| compound | space group | case | functional | result | lab value |
|---|---|---|---|---|---|
| NiTeO3 | Pnma | - | r²SCAN+U fit to orders | spin-wave bandwidth (total-energy mapping method) 25 meV; paramagnetic Curie temperature θp by total-energy mapping of magnetic orders -91 K; spin-wave speed c from a spin model fitted to the energies of magnetic orderings 9.3 km s⁻¹; Néel temperature in the mean-field approximation from a fit to the energies of magnetic configurations 95 K | - |
| TaNaB2O6 | Pmn2_1 | - | r2SCAN | density 4.06 g/cm^3; E_compound − E_competing phases 43 meV per atom; atomisation energy per atom 6.56 eV atom⁻¹ | - |
| thorium iron silicide ThFe2Si2 | I4/mmm | - | r2SCAN | atomic volume 16.4 Å³ per atom | - |
| zinc blende SiGe | F-43m | at 0.5 GPa | GW (G₀W₀@PBE) | theoretical E_gap 1.00 eV | Si0.5Ge0.5 (alloy, amorphous): optical gap = 1.43 eV (film, hydrogenated a-Si,Ge:H, about 50 at.% Ge, magnetron sputtered, Tauc plot) |
| Si: silicon with 3 O and 1 Si added, structure a5b53e | - | - | r2SCAN | energy referenced to the starting point -0.83 eV | - |
| Mg2AsCl(11-20) surface | R3m | 10.9 Å film | LAK | conduction band minimum below the vacuum level 3.34 eV | - |
| samarium lead nitride Sm3PbN | Pm-3m | - | the free ion's multiplets | effective magnetic moment of the free f ion at 300 K 1.6 μ_B | - |
| Zr2TlPbP | P3m1 | - | r²SCAN+rVV10 | formation energy -0.64 eV atom⁻¹ | - |